{"formula": "Ag2Zn2O5", "sg": "P4_2mc, No. 105", "xc": "DFT (r2SCAN)", "cell volume [Å³]": 243.5, "number of formula units Z": 2}
{"formula": "TiGaTa2C4", "sg": "P2/m", "xc": "DFT (PBEsol)", "cell volume (Z = 1) [Å³]": 84.91}
{"formula": "MgZn5Ga3Sb3N12", "sg": "Pc, No. 7", "xc": "r²SCAN+rVV10", "cell volume [Å³]": 596.2, "number of formula units Z": 2}
{"formula": "MnRuCo3Ni3", "sg": "Amm2", "xc": "DFT (PBEsol)", "cell volume [Å³]": 174.1, "number of formula units Z": 2}